DFT results

r2SCAN run on AlZn₃Mg (P2₁/m) finished: ⟨V_Bader⟩(Mg) = 6.7 Å3, ⟨V_Bader⟩(Zn) = 19.6 Å3, ⟨V_Bader⟩(Al) = 15.8 Å3
HSE06 run on KHgBr3 (Pm-3m) finished: lowest zone-centre optic mode frequency (negative when imaginary) = -39.04 1/cm
r2SCAN+U run on VPuNaBr₆ (P-31c) finished: EFG tensor eigenvalue V_zz for Na = -0.087 ×10²¹ V/m², η of the EFG at Na = 0.39, Na quadrupolar coupling magnitude = 0.218 MHz, highest NQR transition frequency for Na = 0.112 MHz, EFG tensor eigenvalue V_zz for V = -0.28 ×10²¹ V/m², η of the EFG at V = 0.46
r2SCAN run on zinc-blende MgSe, temperature: 300 finished: phonon thermal conductivity along the c axis at 300 K from r2SCAN Boltzmann transport calculations = 26.93 W/m-K
r2SCAN+rVV10 run on U₂Pb₃Se₈ (C2/m) finished: magnitude of the spin contribution to the uranium magnetic moment in the presence of SOC = 1.25 μ_B
r2SCAN+rVV10 run on HfTl₂I₅Br (I4mm) finished: energy separation between the two highest valence bands = 0.00 eV
r2SCAN run on Au₂CuMn (I4/mmm) finished: bare conduction-electron plasma energy E_p = 6.24 eV, plasmonic FOM (−Re ε/Im ε) at 633 nm = 0.42, solar absorptance of an opaque sample = 31 %, visible light transmission (VLT) through a 10 nm film = 26 %, average interband dielectric loss factor ε″ over the 800–2500 nm band = 38
r2SCAN+rVV10 run on amorphous Ta₀.₅₂Nb₀.₄₁Ge₀.₀₇Ox (remark: a learned potential made the glass; this method failed its lab check; its conductivities tend to be low) finished: thermal conductivity at 600 K from Allen-Feldman theory = 0.784 W/m-K